First-principles data

r2SCAN+rVV10 gives zinc antimonite (ZnSb2O4) (C2/m) a density of 5.58 g/cm3, an energy relative to competing phases of 161 meV atom⁻¹ and a cohesion energy of 4.03 eV per atom. r²SCAN gives Na2Li2ZrO4 (C2/m) a density of 3.306 g/cm3, an average nearest-neighbour interatomic distance of 2.043 Å, a unit-cell parameter a of 10.93 Å, a lattice parameter b of 3.223 Å, a c-axis lattice parameter of 7.768 Å and a β (conventional cell) of 127.8 degrees. r²SCAN predicts that amorphous Co61Fe23P16 (remark: a learned potential made the glass) has a density of 7.959 g/cm3, a mean coordination number (MCN) of 12.305, an average distance between bonded atoms of 2.517 Å and a formation energy per atom of -0.084 eV per atom. r²SCAN gives CoPt2Al2 (Imm2) a density of 12.16 g/cm3, an average nearest-neighbour interatomic distance of 2.469 Å, a unit-cell parameter a of 2.763 Å, a lattice parameter b of 3.685 Å, a c-axis lattice parameter of 13.50 Å and a Pt-site bond distance averaged over the first neighbor shell of 2.825 Å.